First-principles data

cubic SnZnRuZr (space group F-43m, cubic) was studied in r2SCAN+rVV10, where its volume of the conventional unit cell (Z = 4) equals 271.7 Å³.

tetragonal RuCoYSi2 (space group I-4m2, tetragonal) was studied in r²SCAN, where its unit cell volume equals 155.4 Å³ and its number of formula units Z equals 2.

Within r²SCAN, NaAlP (space group C2/m) is found to have a cell volume V of 258.6 Å³ and a number of atoms in the cell of 12.

orthorhombic HfSc2O (space group Cmmm, orthorhombic) was studied in r²SCAN, where its unit-cell volume equals 138.1 Å³, its number of atoms in the cell equals 8 and its volume per atom equals 17.26 Å³.

Within LDA, SnSi4Ge5 (space group R3m) is found to have a unit-cell volume (hexagonal axes) of 654.0 Å³ and a number of formula units Z of 3.

Zn9In3Ga2 (space group Immm) was studied in r²SCAN, where its unit cell volume equals 496.7 Å³ and its number of atoms in the cell equals 28.

tetragonal MgRb2SiTe4 (space group I-42m, tetragonal) was studied in r2SCAN+rVV10, where its unit cell volume equals 549.0 Å³ and its number of atoms in the cell equals 16.

Hf4NiPd7Pb4 (space group P-43m) was studied in r²SCAN, where its unit cell volume (16 atoms) equals 289.2 Å³ and its volume per atom equals 18.08 Å³.

Within LDA, hexagonal BN (space group P6_3/mmc, hexagonal) is found to have a unit cell volume (4 atoms) of 33.85 Å³.

Within r2SCAN+rVV10, RaAgAmS3 (space group C2/m) is found to have a unit cell volume of 620.6 Å³ and a number of formula units Z of 4.

Within HSE06, orthorhombic Zr2LiN3 (space group Cmcm, orthorhombic) is found to have a unit cell volume of 329.0 Å³ and a number of atoms in the cell of 24.

orthorhombic MoB was studied in r²SCAN, where its unit cell volume (8 atoms) equals 82.40 Å³.

Within r²SCAN, trigonal Rb2SiF6 (space group P-3m1, trigonal) is found to have a cell volume (Z = 1) of 134.4 Å³.

rhombohedral TaLiO3 (space group R-3c, rhombohedral) was studied in MACE-MPA-0 (machine-learned potential), where its unit cell volume (hexagonal axes, 30 atoms) equals 328.5 Å³.

trigonal Rb2CsAt3 (space group P-3m1, trigonal) was studied in AM05, where its cell volume equals 350.3 Å³ and its number of atoms in the cell equals 6.

hcp V (space group P6_3/mmc, hexagonal) was studied in PBEsol, where its unit cell volume equals 26.82 Å³, its number of atoms in the cell equals 2 and its volume per atom equals 13.41 Å³.

orthorhombic In5P3As2 (space group Imm2, orthorhombic) was studied in r²SCAN, where its conventional cell volume equals 536.3 Å³, its number of formula units Z equals 2 and its volume per atom equals 26.81 Å³.

orthorhombic Mo3Al2O12 was studied in r²SCAN, where its volume of the conventional unit cell equals 1036 Å³ and its number of atoms in the cell equals 68.

Within r2SCAN+rVV10, monoclinic UTl2KSe4 (space group P2/m, monoclinic) is found to have a cell volume V of 245.0 Å³, a number of atoms in the cell of 8 and a volume per atom of 30.62 Å³.

tetragonal NiRuHfSi2 (space group I-4m2, tetragonal) was studied in PET-OMat-S (machine-learned potential), where its conventional cell volume equals 145.1 Å³ and its number of atoms in the cell equals 10.

Within MACE-MPA-0 (machine-learned potential), PdCu3 (space group I4/mmm) is found to have a volume of the conventional unit cell (Z = 2) of 103.4 Å³.

Within PBE, cubic ZrO2 (space group Fd-3m, cubic) is found to have a cell volume V of 748.8 Å³ and a number of formula units Z of 8.

Within r²SCAN, CsZn4(BO3)3 (space group P2/c) is found to have a volume of the unit cell (34 atoms) of 445.1 Å³.

Mn2Pd5I (space group P-4m2) was studied in r²SCAN, where its volume of the unit cell equals 293.6 Å³, its number of atoms in the cell equals 16 and its volume per atom equals 18.35 Å³.

Within r²SCAN, hexagonal Al3NiTi2 (space group P6_3/mmc, hexagonal) is found to have a unit-cell volume of 177.8 Å³ and a number of atoms in the cell of 12.

Within PBEsol, orthorhombic CrCaOTe (space group Pmn2_1, orthorhombic) is found to have a unit-cell volume of 318.2 Å³ and a number of atoms in the cell of 16.

Within MACE-MPA-0 (machine-learned potential), hexagonal Co6ScAsP3 (space group P-6m2, hexagonal) is found to have a cell volume V of 130.4 Å³ and a number of formula units Z of 1.

trigonal Nb6CN2 (space group P312, trigonal) was studied in vdW-DF3-opt2, where its cell volume equals 121.7 Å³ and its number of atoms in the cell equals 9.

triclinic Ga3SnRu4B8O24 (space group P-1, triclinic) was studied in r²SCAN, where its unit cell volume (Z = 1) equals 363.2 Å³.

tetragonal ZnMoW2V2Ti2 (space group P4mm, tetragonal) was studied in LDA, where its unit cell volume (Z = 1) equals 115.0 Å³ and its volume per atom equals 14.38 Å³.

Within r²SCAN, orthorhombic Ti3NbSi2Ge2 (space group Pmmm, orthorhombic) is found to have a volume of the unit cell of 125.0 Å³ and a number of formula units Z of 1.

MnZn3O4 (space group P-43m) was studied in HISS, where its unit cell volume (Z = 1) equals 96.75 Å³.